Simulation summary

| crystal | space group | case | theory | remark | result | experiment |
|---|---|---|---|---|---|---|
| Cu2BiYS4 | P2/m, monoclinic | - | r²SCAN | - | cell volume per atom 21.4 A^3/atom | - |
| Ruddlesden-Popper MnSr2O4 | - | ε_biax = +1.6% in the (001) plane | HSEsol | - | largest atomic spin magnetic moment 2.954 Bohr magnetons | unstrained MnSr2O4 (K2NiF4 type, I4/mmm): ordered moment 2.42 μB (for Mn, along c, neutron diffraction) |
| SnSSe | P3m1, trigonal | freestanding sheet, 3L | LDA | - | cleaving energy 0.21 J m⁻² | - |
| PtZrGe | F-43m, cubic | uniaxial [110] strain of -1% | PBEsol | without LO-TO splitting | highest optical phonon frequency at Γ 216 cm-1 | - |
| AlGa5N3P3 | P3m1, trigonal | C_N defect (next to 3 Al and 1 Ga), 1 of 9 replaced | PBE+D4 | doubtful: it includes the strain energy of another functional's geometry | substitution energy 2.19 eV | - |
| NiRb2F6 | Fm-3m, cubic | - | G0W0@r2SCAN (with r2SCAN's spin-orbit coupling added) | - | calculated lowest direct G₀W₀ quasiparticle gap including SOC 5.87 eV; calculated difference between the direct and fundamental band gaps (G0W0+SOC) 0.00 eV | - |
| InHf2S | P-6m2, hexagonal | - | phonons alone in r2SCAN, at 300 K | - | mean free path of conduction electrons at room temperature with the r2SCAN meta-GGA 7.1 nm | - |
| Mg2Sr2LiN3 | P3m1, trigonal | - | r2SCAN+rVV10 | - | cell volume per atom 14.2 A^3/atom | - |